{"compound": "SnSr3S", "space_group": "Pm-3m", "method": "r2SCAN", "conventional cell volume (5 atoms) [Å³]": 179.6}
{"compound": "Hf2ScMgN", "space_group": "P4/mmm", "method": "r2SCAN", "volume of the unit cell (Z = 1) [Å³]": 88.83, "volume per atom [Å³]": 17.77}
{"compound": "Sr2As3P3", "space_group": "Cm", "method": "MACE-MPA-0 (machine-learned potential)", "unit-cell volume [Å³]": 382.2, "number of atoms in the cell": 16, "volume per atom [Å³]": 23.89}
{"compound": "PtMg2", "space_group": "I4/mcm", "method": "BEEF-vdW", "unit-cell volume (12 atoms) [Å³]": 232.5, "volume per atom [Å³]": 19.38}
{"compound": "WVO5", "space_group": "I4mm", "method": "SevenNet-l3i5 (machine-learned potential)", "unit cell volume [Å³]": 246.4, "number of formula units Z": 2}
{"compound": "SnTiHfS6", "space_group": "R3", "method": "rVV10", "volume of the conventional unit cell (hexagonal axes) [Å³]": 600.6, "number of formula units Z": 3, "volume per atom [Å³]": 22.24}
{"compound": "FeCoNi2", "space_group": "Fm-3m", "method": "PBEsol", "conventional cell volume (Z = 4) [Å³]": 172.3}
{"compound": "ZrHfGe2O8", "space_group": "I-4m2", "method": "PBEsol", "volume of the unit cell [Å³]": 278.8, "number of formula units Z": 2}
{"compound": "ZrSiTe", "space_group": "P4/nmm", "method": "PBE", "unit cell volume [Å³]": 137.5, "number of atoms in the cell": 6, "volume per atom [Å³]": 22.91}
{"compound": "C7H4Br2O", "space_group": "P2_1", "method": "r2SCAN+D3(BJ)", "volume of the conventional unit cell (Z = 2) [Å³]": 368.5}
{"compound": "tausonite (TiSrO3)", "method": "PBEsol", "unit cell volume (5 atoms) [Å³]": 58.97}
{"compound": "PtZrVS6", "space_group": "P3m1", "method": "HSE06+D3(BJ)", "volume of the conventional unit cell (9 atoms) [Å³]": 167.4}
{"compound": "ZnO", "space_group": "F-43m", "method": "MACE-MPA-0+D3(BJ) (machine-learned potential)", "unit cell volume (8 atoms) [Å³]": 97.28}
{"compound": "L12 CuPt3", "space_group": "Pm-3m", "method": "PET-OMat-S (machine-learned potential)", "unit cell volume [Å³]": 58.92, "number of formula units Z": 1}
{"compound": "SrSiO3", "space_group": "R-3m", "method": "SevenNet-l3i5+D3(BJ) (machine-learned potential)", "unit cell volume (hexagonal axes) [Å³]": 477.8, "number of formula units Z": 9}
{"compound": "BiSbSi3S9", "space_group": "P6_3", "method": "PBEsol", "cell volume [Å³]": 712.7, "number of atoms in the cell": 28}
{"compound": "half-Heusler BiPdGd", "method": "r2SCAN0", "unit cell volume [Å³]": 301.2, "number of formula units Z": 4}
{"compound": "CoGa2O4", "space_group": "Fd-3m", "method": "r2SCAN+U", "volume of the unit cell [Å³]": 583.0, "number of atoms in the cell": 56, "volume per atom [Å³]": 10.41}
{"compound": "Cu2CeSrO4", "space_group": "P2/m", "method": "r2SCAN+U", "unit cell volume (8 atoms) [Å³]": 137.0, "volume per atom [Å³]": 17.12}
{"compound": "VTa2Si2", "space_group": "P4/mbm", "method": "PBEsol", "unit cell volume (Z = 2) [Å³]": 146.5, "volume per atom [Å³]": 14.65}
{"compound": "VSnO4", "space_group": "Cmmm", "method": "HSE06", "unit cell volume [Å³]": 129.7, "number of formula units Z": 2}
{"compound": "Ni4MgCa2As3", "space_group": "P-4m2", "method": "r2SCAN", "conventional cell volume [Å³]": 162.6, "number of formula units Z": 1, "volume per atom [Å³]": 16.26}
{"compound": "NbTi2N3", "space_group": "Immm", "method": "MACE-MPA-0 (machine-learned potential)", "unit-cell volume (Z = 2) [Å³]": 119.7}
{"compound": "magnesioferrite (Fe2MgO4)", "method": "MACE-MPA-0 (machine-learned potential)", "remark": "not the ground state", "cell volume V (56 atoms) [Å³]": 636.8}
{"compound": "Rh8K3As4Te4", "space_group": "I4/mmm", "method": "r2SCAN+rVV10", "cell volume V [Å³]": 893.4, "number of atoms in the cell": 38, "volume per atom [Å³]": 23.51}
{"compound": "Fe5Li4Rb10O20", "space_group": "Cmc2_1", "method": "r2SCAN+U", "conventional cell volume [Å³]": 2615, "number of atoms in the cell": 156, "volume per atom [Å³]": 16.76}
{"compound": "BaZrO3", "space_group": "I4/m", "method": "r2SCAN", "volume of the unit cell [Å³]": 691.6, "number of formula units Z": 8}
{"compound": "double perovskite WCuSr2O6", "method": "PET-OMat-S (machine-learned potential)", "unit cell volume [Å³]": 258.6, "number of formula units Z": 2}
{"compound": "Pr5Ir4Sn10", "space_group": "P4/mbm", "method": "r2SCAN", "unit-cell volume (Z = 2) [Å³]": 932.5}
{"compound": "hexagonal TiB2", "method": "PBEsol", "unit cell volume (Z = 1) [Å³]": 25.15}
{"compound": "Al5P4Sb", "space_group": "Imm2", "method": "PET-MAD-S 1.6 (machine-learned potential)", "volume of the conventional unit cell [Å³]": 441.5, "number of atoms in the cell": 20}
{"compound": "Rb3BiAs2O8", "space_group": "P-3m1", "method": "r2SCAN", "volume of the conventional unit cell [Å³]": 248.5, "number of atoms in the cell": 14}